Simulation summary

crystal; space group; functional; result
ordered Sc0.8In0.2N; Immm; DFT-PBEsol; "unit cell volume 228.7 Å³; number of atoms in the cell 20"
CdS2Sn; R-3m; DFT (LDA); "volume of the conventional unit cell (hexagonal axes, 12 atoms) 254.9 Å³; volume per atom 21.24 Å³"